## Ga2Al3P3As2 (Imm2), at 2 GPa
GGA-PBEsol results
static permittivity: 12

## HfMn4Al (F-43m)
r²SCAN results
mean Bader charge (Hf): 1.29 e
mean Bader charge (Mn): -0.44 e
mean Bader charge (Al): 0.48 e

## AgCr3O8 (C2/m)
r2SCAN+U results
energy above hull: 0.0 meV/atom
density: 4.07 g/cm³

## Ba4Se3S (Pmmm)
r2SCAN+rVV10 results
hole mass (along b): 0.59 m_e
hole mass (along c): 1.1 m_e
hole mass (along a): 1.1 m_e

## Y3Co4Ge4 (Immm)
r²SCAN results
field gradient Vzz (Co): -5.73 ×10²¹ V/m²
field gradient's asymmetry (Co): 0.80
quadrupole coupling size (Co): 58.2 MHz
highest NQR line (Co): 11.6 MHz

## tetragonal diiron boride
r²SCAN results
shear modulus: 138 GPa

## Rb2CuVS4 (Fddd), negative charge carriers (e⁻)
r2SCAN with spin–orbit coupling results
remark: The undoped crystal's own electrons and holes change the coefficient by 10 μV/K or more up to 10¹⁸ per cm³ at 900 K, and the second set's often at heavier doping and lower temperature too. Those values hang on the gap, and on giving electrons and holes the same relaxation time. r2SCAN usually makes a gap too narrow
highest power factor over relaxation time (300 K): 9.4 ×10¹⁰ W/(m K² s)
highest power factor over relaxation time (600 K): 16 ×10¹⁰ W/(m K² s)
highest power factor over relaxation time (900 K): 17 ×10¹⁰ W/(m K² s)

## wurtzite zinc telluride (P6_3mc), Te-site I
r2SCAN+rVV10 with HSE06 band edges results
emission width at 300 K (hole capture at charge -1): 0.34 eV

## In5NAs3Sb (R3m), at 2 GPa
GGA-PBEsol results
density of states within about 0.2 eV of the Fermi level: 0.096 states/eV per atom

## Ca3BiP (Pnma), at 300 K
r2SCAN+rVV10 results
frequency below which heat is carried (50%): 107 cm-1
frequency below which heat is carried (90%): 238 cm-1

## Ti4Ni3Pt3 (Amm2), 1/1 superlattice
GGA-PBEsol results
volume: 14 Å³ per atom

## Mg4In3Cd (P4/mmm)
PET-OMat-S (machine-learned potential) results
remark: doubtful: it relaxed to a cell whose proportions differ from the given one's by over 8%
volume: 23 Å³ per atom